Calculated properties

crystal	symmetry	case	theory	result
SrGa2(10-11) surface	#191	Ga-terminated, with Sr beneath	r2SCAN	outward displacement of the outermost Ga atoms relative to the slab centre -0.22 Å
Ta12MoO33(10-1) surface	#5	O-terminated, with a half-occupied layer of Ta, a half-occupied layer of O, O (out of 3 O), a half-occupied layer of Ta, 2 O (out of 3 O), a half-occupied layer of O, a half-occupied layer of Ta and O beneath	r2SCAN	outward displacement of the outermost O atoms relative to the slab centre 0.23 Å
TiSi2O6	C2/c	(11-1) surface, ending in O over Si	r2SCAN	outward displacement of the outermost O atoms relative to the slab centre -0.13 Å
Ti2CoPd(100) surface	#123	terminated by a half-occupied layer of Ti, with CoPd beneath	r2SCAN	outward displacement of the outermost Ti atoms relative to the slab centre -0.32 Å
Sr2RhF8	C2/m	(110) surface, ending in F over Sr	r2SCAN	outward displacement of the outermost F atoms relative to the slab centre 0.07 Å
Mo2N(10-11) surface	#194	N-terminated, with Mo beneath	r2SCAN	outward displacement of the outermost N atoms relative to the slab centre -0.21 Å
FeZn13	C2/m	(001) surface, ending in half a plane of Zn over Zn and 2 Zn	r2SCAN	outward displacement of the outermost Zn atoms relative to the slab centre 0.02 Å
YPt5Al2(101) surface	#139	terminated by a half-occupied layer of Y, with Pt beneath	r2SCAN	outward displacement of the outermost Y atoms relative to the slab centre -0.19 Å
BaZn2Sb2(001) surface	#62	Ba-terminated, with Sb beneath	r²SCAN+rVV10	outward displacement of the outermost Ba atoms relative to the slab centre -0.47 Å
Bi4FeS7	C2/m	(31-1) surface, ending in S over Bi	r2SCAN	outward displacement of the outermost S atoms relative to the slab centre -0.11 Å
Ba2MnTeO6(111) surface	#225	terminated by a half-occupied layer of Mn, with BaO3 beneath	r²SCAN+U	outward displacement of the outermost Mn atoms relative to the slab centre -0.44 Å
CrVO4-type VPO4(001) surface	-	terminated by a half-occupied layer of V, with O beneath	r²SCAN+U	outward displacement of the outermost V atoms relative to the slab centre -0.36 Å
C7H7NO5U	P-1	(001) surface, ending in 2 H over H	r²SCAN+rVV10	outward displacement of the outermost H atoms relative to the slab centre -0.04 Å
LiZnPO4·H2O	Pna21	(100) surface, ending in H (out of H2O) over OH (out of H2O), O, Zn and PO	r2SCAN	outward displacement of the outermost H atoms relative to the slab centre 0.19 Å
Tl2Te3	C2/c	(10-1) surface, ending in Te over Tl	r²SCAN+rVV10	outward displacement of the outermost Te atoms relative to the slab centre -0.09 Å
Ta10W	C2/m	(010) surface, ending in Ta10W over Ta10W	r2SCAN	outward displacement of the outermost Ta atoms relative to the slab centre -0.10 Å; outward displacement of the outermost W atoms relative to the slab centre -0.18 Å
SrB2S4	P21/c	(001) surface, ending in Sr over BS	r2SCAN	outward displacement of the outermost Sr atoms relative to the slab centre -0.55 Å
Ni3Sn(010) surface	#59	terminated by a half-occupied layer of NiSn, with 2 Ni beneath	r2SCAN	outward displacement of the outermost Ni atoms relative to the slab centre -0.23 Å; outward displacement of the outermost Sn atoms relative to the slab centre -0.03 Å
ErRuSi	Pnma	(001) surface, ending in Er over Si	r2SCAN	outward displacement of the outermost Er atoms relative to the slab centre -0.07 Å
La3In5(111) surface	#63	La-terminated, with La and 2 In beneath	r2SCAN	outward displacement of the outermost La atoms relative to the slab centre -0.09 Å
RbCaBr3(100) surface	#62	terminated by 2 Br, with Rb beneath	r²SCAN+rVV10	outward displacement of the outermost Br atoms relative to the slab centre -0.19 Å